According to r2SCAN, YAu4In (Cmmm, No. 65) has a g(E_F) of 0.36 per eV per atom.
According to r2SCAN+rVV10, SbTe2Se6 (C2/m, No. 12) has a g(E_F) of 0.29 per eV per atom.